Computed values

3C-GaP, substitutional zinc on the gallium site, at the defect's most favorable μ limit by r²SCAN with HSE06 band edges => ΔEf(q = 0) with the Fermi energy at the VBM 0.91 eV, ΔEf(q = -1) with the Fermi energy at the VBM 0.97 eV
Co2Cu2In2BiSb (P1, #1), P1-type order, 50% pairs of dissimilar atoms by optPBE-vdW => mean density of states in a window of roughly ±0.4 eV centred on EF 0.608 states/eV per atom